With PBEsol, we obtain for Rb2MgHgF6 (Fm-3m) a Poisson's ratio (Hill average) of 0.338, a longitudinal speed of sound in a polycrystal of 4.196 km/s, a transverse speed of sound in a polycrystal of 2.076 km/s and an elastic Debye temperature of 276.8 K.
Calculations on cubic NaKTe (F-43m, No. 216) with AM05 yield a Poisson's ratio (Hill average) of 0.360, a longitudinal speed of sound in a polycrystal of 2.733 km/s, a transverse speed of sound in a polycrystal of 1.278 km/s and an elastic Debye temperature of 125.8 K.